## CeRuIn2 (space group Cmcm, No. 63)
r2SCAN results
reflectance at 450 nm: 46 %
reflectance at 550 nm: 50 %
reflectance at 633 nm: 52 %
reflectance at 650 nm: 53 %

## Ca4NF5 (space group Immm, No. 71), free carriers (electrons)
r2SCAN+SOC results
S at carrier concentration 1e+18 cm⁻³ and T = 300 K: -418 μV/K
S at carrier concentration 1e+19 cm⁻³ and T = 300 K: -226 μV/K
S at carrier concentration 1e+20 cm⁻³ and T = 300 K: -76 μV/K